First-principles data

When Zr on Sc's site in SrSc2F8 (C2/m) is calculated with r2SCAN with HSE06 band edges (remark: further charges may be stable), the unpaired-spin count for q = +1 is 0.00 and the unpaired-spin count for q = 0 is 1.
We ran r2SCAN with HSE06 band edges on Mg on Ga's site in InGa7O12 (P-1) (site 2i at 0.28 0.04 0.04) (remark: further charges may be stable) and found that its unpaired-spin count for q = 0 is 1 and its unpaired-spin count for q = -1 is 0.00.
We ran r2SCAN with HSE06 band edges on a nickel dopant on a calcium site in orthorhombic dicalcium silicide (Pnma) (crystallographic site 4c, frac. coords. [0.15, 0.25, 0.58]) and found that its unpaired-spin count for q = 0 is 2 and its unpaired-spin count for q = -1 is 1.
When an oxygen dopant on a nitrogen site in β-cuprous thiocyanate (P6₃mc) is calculated with r2SCAN with HSE06 band edges, the unpaired-spin count for q = +1 is 0.00, the unpaired-spin count for q = 0 is 1 and the unpaired-spin count for q = -1 is 0.00.
We ran r2SCAN with HSE06 band edges on interstitial Ta in ferroelectric LiTaO3 (R3c) (remark: further charges may be stable) and found that its unpaired-spin count for q = +5 is 0.00, its unpaired-spin count for q = +4 is 1, its unpaired-spin count for q = +3 is 0.00 and its unpaired-spin count for q = +1 is 0.00.
When Te vacancy in Bi3(TeO6)(BO3) (P63) is calculated with r2SCAN with HSE06 band edges, the unpaired-spin count for q = -6 is 0.00.
When a native tin interstitial in orthorhombic SnAl₄O₇ (Pmn2₁) is calculated with r2SCAN with HSE06 band edges (remark: further charges may be stable), the unpaired-spin count for q = +4 is 0.00, the unpaired-spin count for q = +3 is 1, the unpaired-spin count for q = +2 is 0.00, the unpaired-spin count for q = +1 is 1 and the unpaired-spin count for q = 0 is 0.00.
We ran r2SCAN with HSE06 band edges on O vacancy in Li2HfO3 (C2/c) (site 8f at 0.23 0.42 0.51) and found that its unpaired-spin count for q = +2 is 0.00, its unpaired-spin count for q = +1 is 1, its unpaired-spin count for q = 0 is 0.00, its unpaired-spin count for q = -1 is 1 and its unpaired-spin count for q = -2 is 2.